DFT results

rev-vdW-DF2 predicts that a sheet of rucklidgeite (PbBi2Te4) in R-3m (2 layers) has a cleavage energy of 0.34 J/m2.
a learned potential gives YCH in No. 12 a height above the crystal of the lowest other structure that a search finds, as a learned potential, and not DFT, relaxes both of 57 meV per atom.
r2SCAN+U gives LiWF4 in P2/c a formation energy of -2.70 eV/atom.
r2SCAN meta-GGA gives La4NiSb2As2 in P63/mmc a formation energy of -1.47 eV/atom.
r2SCAN meta-GGA predicts that shandite-type Tl<sub>2</sub>Ni<sub>3</sub>S<sub>2</sub> has a density of 8.92 g/cm³, an energy above competing phases of 0 meV/atom, a cohesive energy of 3.77 eV/atom and a states at Fermi level of 0.55 per eV per atom.
r2SCAN meta-GGA predicts that EuPtIn in Pnma has a largest atomic moment of 6.75 μB, a magnetisation of 1.16 T, a size of the spin polarisation at Fermi level of 41 % and a lead of parallel spins over the best other order of 6 meV per magnetic atom.
GGA-PBEsol gives hcp Mg in P63/mmc (at 1 GPa) a bulk modulus of 42 GPa. In experiments on Mg (P63/mmc) at ambient pressure, the bulk modulus is 35.6 GPa (polycrystal).
r2SCAN meta-GGA gives CrBrCl in No. 31 a formation energy of -1.19 eV/atom.
PET-MAD-S 1.6 (machine-learned potential) gives B<sub>2</sub>NP in No. 115 (+3% axial strain in the [001] direction) an energy relative to the unstrained cell of 9.668 meV/atom and a uniaxial stress, positive in tension of 12.09 GPa.
GGA-PBE predicts that Fe<sub>3</sub>Na<sub>2</sub>Cl<sub>8</sub> in No. 160 has a density of 2.78 g/cm³, an energy above competing phases of 13 meV/atom and a cohesive energy of 3.26 eV/atom.
r2SCAN+U gives NiVO(PO4) in C2/c a largest atomic moment of 1.72 μB, a magnetisation of 0.53 T and a lead of parallel spins over the best other order of 3.2 meV per magnetic atom.
r2SCAN meta-GGA predicts that CdNi<sub>4</sub>Zr in No. 186 has a formation energy of -0.32 eV/atom.